DFT results

Task: estimate the r²SCAN result for tetragonal AgAs₂La₂O₂Pd [P4̄m2, tetragonal].
Answer: computed E_gap 0.00 eV

Task: estimate the r2SCAN+rVV10 result for a fluorite-type nickel disilicide (111)/rhombohedral bismuth telluride (0001) stack.
Answer: smallest cross-interface atomic separation 2.87 Å